Compound	Symmetry	Functional	Result
Ti$_{4}$SiB	P4/nbm, #125	r²SCAN	unit cell volume (12 atoms) 168.0 Å³
SrCd$_{2}$O$_{3}$	Immm, #71	SevenNet-0 (machine-learned potential)	unit cell volume (12 atoms) 187.3 Å³
MnFeNiAs	Cmcm, #63	r²SCAN	unit cell volume 215.2 Å³; number of formula units Z 4
Cu3SbSe4	P-43m	DFT-LDA	unit cell volume 171.4 Å³; number of formula units Z 1; volume per atom 21.43 Å³